{"compound": "CaGaAs", "space_group": "Cmcm, no. 63", "method": "r2SCAN meta-GGA", "volume [Å³/atom]": 23.5}
{"compound": "RhCuGa6", "space_group": "Cmmm, no. 65", "method": "r2SCAN meta-GGA", "resistivity × MFP, worst axis [×10⁻¹⁶ Ω m²]": 16.6}
{"compound": "BeH2Br2", "space_group": "C2/c, no. 15", "method": "r2SCAN+rVV10", "hole effective mass along the a axis [mₑ]": 0.89, "hole eff. mass (b direction) [mₑ]": 0.89}
{"compound": "LiBa2ReN4", "space_group": "P2_1/m, no. 11", "system": "valence-band holes", "method": "HSE06 + SOC", "thermoelectric power (TEP) at 600 K with doping of 1e+18 per cubic centimetre [μV K⁻¹]": 771, "thermoelectric power (TEP) at 600 K with doping of 1e+19 per cubic centimetre [μV K⁻¹]": 573, "thermoelectric power (TEP) at 600 K with doping of 1e+20 per cubic centimetre [μV K⁻¹]": 374, "thermoelectric power (TEP) at 600 K with doping of 1e+21 per cubic centimetre [μV K⁻¹]": 175}
{"compound": "VFe4Au", "space_group": "F-43m, no. 216", "method": "r2SCAN meta-GGA", "V magnetic moment [Bohr magnetons]": -2.41, "Fe magnetic moment [Bohr magnetons]": 2.67, "Au magnetic moment [Bohr magnetons]": 0.07}
{"compound": "defect chalcopyrite ZnIn2Te4", "method": "r2SCAN + SOC", "intrinsic σ/τ along the a axis at 600 K [×10¹⁸ per Ω m s]": 5.8e-05, "intrinsic σ/τ along the a axis at 900 K [×10¹⁸ per Ω m s]": 0.0052, "intrinsic c-axis conductivity per unit relaxation time (σc/τ) at T = 600 K [×10¹⁸ per Ω m s]": 4.2e-05, "intrinsic c-axis conductivity per unit relaxation time (σc/τ) at T = 900 K [×10¹⁸ per Ω m s]": 0.0035}
{"compound": "ScInS2", "space_group": "R-3m, no. 166", "method": "r2SCAN meta-GGA", "computed min. direct gap [eV]": 1.550}
{"compound": "ZnTiF6", "space_group": "Fm-3m", "method": "r2SCAN meta-GGA", "lowest optical-branch frequency at the BZ center (negative for an imaginary mode) [cm^-1]": -43.93, "average electronic part of the relative permittivity": 2.367, "static refractive index n(0) averaged over directions": 1.538, "optical birefringence (extraordinary minus ordinary)": 0.000}
{"compound": "RbBiF4", "space_group": "Pmmn, no. 59", "method": "r2SCAN meta-GGA", "volume [Å³/atom]": 18.2}
{"compound": "orthorhombic CaGeO3 perovskite", "system": "Ca(Ge)", "method": "r2SCAN with HSE06 band edges", "remark": "further charges may be stable", "(-/2-) level relative to the valence band maximum [eV]": 1.52, "(-/2-) level's depth below the conduction band minimum [eV]": 2.37}
{"compound": "NaYFe2C4", "space_group": "Amm2, no. 38", "method": "r2SCAN meta-GGA", "modulus of rigidity [GPa]": 60, "Young's modulus (Y) [GPa]": 146}
{"compound": "Y2Sc2InN5", "space_group": "R3m, no. 160", "method": "DFT (PBEsol)", "volume [Å³/atom]": 12.7}
{"compound": "hexagonal Pd2Ge", "system": "(0001) biaxial strain, ε = -1%", "method": "PET-OMat-S (machine-learned potential)", "lowest optical-branch frequency at the BZ center (negative for an imaginary mode) [cm^-1]": 50.81}
{"compound": "ordered Hf0.5Ti0.5O2", "space_group": "P1, no. 1", "system": "valence-band holes", "method": "r2SCAN + SOC", "thermoelectric power (TEP) at 900 K with doping of 1e+18 per cubic centimetre [μV K⁻¹]": 859, "thermoelectric power (TEP) at 900 K with doping of 1e+19 per cubic centimetre [μV K⁻¹]": 660, "thermoelectric power (TEP) at 900 K with doping of 1e+20 per cubic centimetre [μV K⁻¹]": 462, "thermoelectric power (TEP) at 900 K with doping of 1e+21 per cubic centimetre [μV K⁻¹]": 268}
{"compound": "Al6NP4As", "space_group": "P3m1", "method": "MACE-MPA-0 (machine-learned potential)", "C44 [GPa]": 34.39, "Hill-averaged Poisson ratio": 0.327, "theoretical Vickers hardness (Hv, empirical model) [GPa]": 5.550, "aggregate compressional wave velocity VP [km s⁻¹]": 7.323, "isotropic aggregate VS [km s⁻¹]": 3.716, "θD from elastic constants [K]": 460.9}
{"compound": "amorphous IGTO (In:Sn:Ga = 85:10:5)", "method": "r2SCAN with HSE06's shift", "remark": "a learned potential made the glass", "refractive index at a wavelength of 633 nm": 2.134}
{"compound": "AgBiSeS", "space_group": "P63mc", "method": "r2SCAN+rVV10 and r2SCAN", "wavenumber of the most intense infrared band [cm^-1]": 88, "infrared intensity IIR of the strongest IR-active phonon [km/mol]": 1285, "total integrated IR intensity [km/mol]": 2132, "highest polar longitudinal optical phonon frequency [cm^-1]": 301}
{"compound": "SiB2O5", "space_group": "C2, no. 5", "system": "temperature: 300", "method": "Boltzmann equation in the hybrid HSE06", "direction-averaged lattice thermal conductivity κ_lat at 300 K from the HSE06 phonon BTE [W/m·K]": 37.87, "phonon thermal conductivity κph at 300 K in the direction of poorest heat conduction, calculated with HSE06 [W/m·K]": 26.7, "ratio of κL along the most conductive direction to that along the least conductive at 300 K (Boltzmann transport, HSE06)": 1.80, "mean frequency-normalised phonon linewidth at 300 K from HSE06 Boltzmann transport [%]": 0.46, "κC/(κP + κC) at 300 K (phonon BTE, HSE06) [%]": 0.68}
{"compound": "Fe3AlSi2", "space_group": "P4/mmm, no. 123", "method": "r2SCAN meta-GGA", "per-axis rms displacement of Fe atoms from equilibrium at 0 K [Å]": 0.036, "per-axis rms displacement of Al atoms from equilibrium at 0 K [Å]": 0.044, "per-axis rms displacement of Si atoms from equilibrium at 0 K [Å]": 0.044}
{"compound": "C3N", "space_group": "Cmmm, no. 65", "method": "r2SCAN+rVV10", "elastic stiffness constant C44 [GPa]": 0.7, "elastic stiffness constant C55 [GPa]": 1.2, "elastic stiffness constant C66 [GPa]": 240}
{"compound": "Rb2Sr2NpO6", "space_group": "C2/m, no. 12", "method": "HSE06 hybrid DFT", "computed electronic band gap [eV]": 4.34}
{"compound": "CaCr2(PO4)2", "space_group": "P-1, no. 2", "method": "r2SCAN+U", "average QTAIM atomic volume of Ca [Å^3]": 12.1, "average QTAIM atomic volume of Cr [Å^3]": 11.5, "average QTAIM atomic volume of P [Å^3]": 2.8, "average QTAIM atomic volume of O [Å^3]": 14.9}
{"compound": "Ca3Sc2Ge3O12 garnet", "method": "HSE06 hybrid DFT", "computed minimum vertical gap between the valence and conduction bands [eV]": 5.54, "computed Eg (with SOC) [eV]": 5.50}
{"compound": "Ba2P6O17", "space_group": "P2_1, no. 4", "system": "(10-1)-oriented surface, outermost layer O (out of BaO), subsurface half a layer of O, half a layer of O, P, O, Ba (out of BaO) and O", "method": "r2SCAN meta-GGA", "surface relaxation Δz of the outer O atoms (relative to the slab center, outward positive) [Å]": -0.11}
{"compound": "antifluorite K2Te(110) with an orthorhombic InGaN2(100) [wurtzite (11-20)] overlayer", "method": "r2SCAN+rVV10 with HSE06 band edges", "VBM of the film relative to the substrate [eV]": -0.04, "CBM of the film relative to the substrate [eV]": -1.22}
{"compound": "Ba6Mg23", "space_group": "Fm-3m, no. 225", "system": "pair of Ba_Mg and Mg_Ba antisite defects, charge: 0", "method": "r2SCAN meta-GGA", "defect formation energy E_form of a closely spaced antisite pair [eV]": 1.38}
{"compound": "TiSi2-type RuAl2(101) with a hexagonal AlN(11-20) overlayer", "method": "r2SCAN+rVV10 with HSE06 band edges", "VBM of the film relative to the substrate [eV]": -2.83, "CBM of the film relative to the substrate [eV]": 2.22}
{"compound": "Ni2Ir", "space_group": "Immm, no. 71", "method": "r2SCAN meta-GGA", "DOS at EF with SOC [per eV per atom]": 0.87, "cohesion energy calculated with SO coupling [eV per atom]": 5.17}
{"compound": "Sr4Ca3Mg", "space_group": "P4/mmm", "method": "r2SCAN meta-GGA", "average QTAIM atomic volume of Sr [Å^3]": 32.1, "average QTAIM atomic volume of Ca [Å^3]": 62.9, "average QTAIM atomic volume of Mg [Å^3]": 55.9}
{"compound": "ZnSnAs2", "space_group": "P-4m2, no. 115", "method": "HSE06 + SOC", "intrinsic Seebeck coefficient at 300 K [μV K⁻¹]": -523, "intrinsic Seebeck coefficient at 600 K [μV K⁻¹]": -293, "intrinsic Seebeck coefficient at 900 K [μV K⁻¹]": -202}
{"compound": "Ca2Cu(SeO2Cl)2(SeO3)2", "space_group": "P-1, no. 2", "method": "r2SCAN+U", "minimum selenium–oxygen bond distance d_min [Å]": 1.65, "minimum copper–oxygen bond distance d_min [Å]": 1.97, "minimum calcium–oxygen bond distance d_min [Å]": 2.31, "minimum selenium–chlorine bond distance d_min [Å]": 2.38}
{"compound": "CaZn3Al2", "space_group": "Cmcm, no. 63", "method": "r2SCAN meta-GGA", "minimum Zn–Zn interatomic distance [Å]": 2.45, "minimum zinc–aluminum bond distance d_min [Å]": 2.54, "minimum calcium–zinc bond distance d_min [Å]": 3.14}